First-principles data

- amorphous Ge0.27Sb0.37Te0.36: r²SCAN+rVV10 (remark: a learned potential made the glass) harmonic cV at 100 K 0.179 J/(g K), harmonic cV at 150 K 0.201 J/(g K), harmonic cV at 200 K 0.211 J/(g K), harmonic cV at 250 K 0.216 J/(g K), harmonic cV at 300 K 0.219 J/(g K), harmonic cV at 400 K 0.222 J/(g K)
- amorphous Co0.73Hf0.2Zr0.07: DFT (r2SCAN) (remark: a learned potential made the glass) harmonic cV at 500 K 0.286 J/(g K), harmonic cV at 600 K 0.288 J/(g K)